Computed values

[r2SCAN+rVV10 shifted to the HSE06 gap] CsNaPtCl6 (space group P312): refractive index at long wavelengths = 1.76, electronic permittivity = 3.11, refractive index at 589 nm = 1.82, birefringence at long wavelengths = 0.005, birefringence at 589 nm = 0.004, Abbe number = 18
[DFT-r2SCAN] ZnSnTeO6 (space group P-31c): field gradient Vzz (Te) = 4.31 ×10²¹ V/m², field gradient's asymmetry (Te) = 0.00, field gradient Vzz (O) = -11.8 ×10²¹ V/m², field gradient's asymmetry (O) = 0.72, quadrupole coupling size (O) = 7.32 MHz, highest NQR line (O) = 2.03 MHz